Task: estimate the DD-RSH-CAM, as a correction to r²SCAN+rVV10 result for the (110) surface of AgBiMo2O8 (space group C2/m).
Answer: surface ionisation energy by DD-RSH-CAM 7.51 eV and surface electron affinity by DD-RSH-CAM 3.88 eV

Q: What does DD-RSH-CAM, as a correction to r²SCAN+rVV10 give for the (101) surface of Cu2InBSe4 (space group I-4)?
A: The surface ionisation energy by DD-RSH-CAM is 5.96 eV and the surface electron affinity by DD-RSH-CAM is 3.61 eV.